* (001) orthorhombic BaIrIn2 surface (space group Cmcm), d_slab = 8.1 Å: WC work function Φ 3.53 eV